Compound  Space group  Functional  Result
Ba2S3  I41md  HSE06  magnetic moment 0.00 μB/formula unit
Cu2MnCr3O8  R-3m  r²SCAN+U  magnetic moment 11.00 μB/formula unit
SnSbTe  P-3m1  r²SCAN+rVV10  magnetic moment 0.00 μB per formula unit
monoclinic NaLiAl2Te4  Pc  r²SCAN  total spin moment 0.00 μB/formula unit